hybrid DFT (HSE06) run on orthorhombic ZrPtSb in Pnma, orthorhombic finished: formation enthalpy = -0.95 eV atom⁻¹
DFT (PBEsol) run on tetragonal CaCoSn in P4/nmm, tetragonal finished: formation enthalpy = -0.35 eV atom⁻¹
r²SCAN+U run on Ni2CrVO6 in R3 finished: formation enthalpy = -1.90 eV atom⁻¹
r²SCAN+rVV10 run on BaAgS5 in C2/c finished: formation enthalpy = -0.68 eV atom⁻¹